Zn3Ir3Mg2 [Amm2, No. 38]; r²SCAN; real part of the dielectric function at 633 nm -5.2; imaginary part of the dielectric constant at a wavelength of 633 nm 15
Bi2Th [P4/nmm, No. 129]; r²SCAN+rVV10; real part of the dielectric function at 633 nm 12; imaginary part of the dielectric constant at a wavelength of 633 nm 15